Within r²SCAN, MgZnHfGeO6 (space group P2_1/c) (spin polarization neglected) is found to have a volume of 12.2 Å³/atom.
The (0 1 1) surface of NaScTi15O32 (space group Pmm2) was studied in r²SCAN (remark: may be polar), where its surface energy equals 0.31 J/m2.
Within r²SCAN, LuAsSe (space group Pnma) is found to have an electrons per atom (filled shells, Se 4p) of 4.6 and a band centre from the Fermi level (filled shells, Se 4p) of -2.95 eV.
YAg3F6 (space group R-3c) was studied in r²SCAN + spin-orbit coupling, where its r2SCAN gap with the coupling equals 2.08 eV.
Within PET-OMat-S (machine-learned potential), the (0 1 0) surface of TiAg2Cu3Al4 (space group Cm) (film thickness 4.1 Å) is found to have a surface energy of 1.06 J/m2.
Within r²SCAN+rVV10, Rh(111) on Mg-ended KMgF3(001) (cubic perovskite structure) is found to have a spacing of 2.53 Å.
Within r²SCAN+rVV10 with HSE06 band edges, As_S in ScAsS3 (space group Pnma) (growth environment most conducive to this defect, lattice site 4c (0.3, 0.25, 0.21)) is found to have a formation energy with Fermi level at valence band top (charge +1) of 0.46 eV, a formation energy with Fermi level at valence band top (charge 0) of 1.14 eV and a formation energy with Fermi level at valence band top (charge -1) of 2.19 eV.
WO3 (001) [P4/nmm]/SrWO4 (001) [I4_1/a] was studied in r²SCAN+rVV10, where its work of separation equals 0.834 J/m², its shortest distance across equals 2.08 Å and its interface dipole equals 0.479 eV.
Within r²SCAN, SrMn4Sb12 (space group Im-3) is found to have a field gradient Vzz (Sr) of 1.15 ×10²¹ V/m², a field gradient's asymmetry (Sr) of 0.78, a quadrupole coupling size (Sr) of 8.49 MHz, a highest NQR line (Sr) of 1.34 MHz, a field gradient Vzz (Mn) of -0.35 ×10²¹ V/m² and a field gradient's asymmetry (Mn) of 0.90.
Within r²SCAN+rVV10, Ag2Bi2Al2S3Cl8 (space group P-62c) is found to have a rms displacement along one axis at 298 K (Ag) of 0.184 Å, a rms displacement along one axis at 298 K (Bi) of 0.145 Å, a rms displacement along one axis at 298 K (Al) of 0.145 Å, a rms displacement along one axis at 298 K (S) of 0.141 Å and a rms displacement along one axis at 298 K (Cl) of 0.191 Å.
Within r²SCAN+U, NiPt3O6 (space group Cmmm) is found to have an energy above hull of 0.0 meV/atom, a density of 11.01 g/cm³ and a formation energy with spin-orbit coupling of -0.835 eV/atom.
Within MS0, a neutral Si vacancy in CaAl2Si2 (space group P63/mmc) (30-atom cell) is found to have a density of states within about 0.4 eV of the Fermi level of 0.218 states/eV per atom.
V2Ru5P (space group Pbam) was studied in r²SCAN, where its interband ε2 (0.5 eV) equals 31, its interband ε2 (0.75 eV) equals 47, its interband ε2 (1 eV) equals 44, its interband ε2 (1.25 eV) equals 46, its interband ε2 (1.5 eV) equals 55 and its interband ε2 (2 eV) equals 47.
Within HSE06, Sn_In in C3H3InO6 (space group P6_3) is found to have a transition level above valence band (+1/-1) of 3.85 eV and a transition level below conduction band (+1/-1) of 2.96 eV.
Within r²SCAN, Ba2AuScO6 (space group Fm-3m) (at 300 K) is found to have a cubic forces at classical thermal displacements percent of harmonic of 15, a four phonon percent of heat carrying phonons scattering of 7 and a tunnelling percent of conductivity of 3.
CoMn(PO4)2 (space group P2_1/m) was studied in r²SCAN+U, where its gap slope with pressure equals -5.2 meV/GPa, its calculated gap slope with log volume equals 0.35 eV, its calculated least direct gap slope with log volume equals 0.35 eV, its log moment slope with log volume equals 0.12 and its hydrostatic bulk modulus equals 66.7 GPa.
C17H15BrF3NO3 (space group P2_1) was studied in r²SCAN+rVV10, where its energy above hull equals 338 meV/atom, its cohesive energy equals 4.87 eV/atom and its density equals 1.67 g/cm³.
Cu2PuBr8 (space group C2/m) was studied in r²SCAN+rVV10, where its energy above hull equals 94 meV/atom, its cohesive energy equals 3.02 eV/atom, its density equals 4.88 g/cm³ and its formation energy with spin-orbit coupling equals -0.861 eV/atom.
elpasolite K2LiScF6 was studied in r²SCAN, where its calculated least direct gap equals 7.67 eV.
Within r²SCAN, Nb4GaC3 (space group P6_3/mmc) is found to have a mean on site force constant (Nb) of 276 N/m, a mean on site force constant (Ga) of 95 N/m and a mean on site force constant (C) of 251 N/m.
USnBr6 (space group P-1) was studied in r²SCAN+rVV10, where its shear modulus equals 4.5 GPa, its Young's modulus equals 11.7 GPa, its Poisson ratio equals 0.31, its density equals 4.79 g/cm³, its hydrostatic bulk modulus equals 10.1 GPa and its universal anisotropy index equals 0.49.
Within r²SCAN, B_i in a-O-Hf-Si-N (18.2 at.% Hf, 18.2 at.% Si and 18.2 at.% N, balance O) (averaged over sites, EF = E_VBM, μ_B from α-rhombohedral B) (remark: the same calculation in HSE06 failed its lab check in oxides; a learned potential made the glass) is found to have a formation energy (charge +3) of -3.60 eV, a formation energy (charge +2) of -1.44 eV and a formation energy (charge +1) of -0.13 eV.
Within r²SCAN, Ba2BeN2 (space group I4/mmm) is found to have a volume of 20.4 Å³/atom.
Within r²SCAN, Y3ScMg (space group C2/m) is found to have a states at the Fermi level per eV per atom of its element (Y 4d) of 0.71 and a states at the Fermi level per eV per atom of its element (Sc 3d) of 0.75.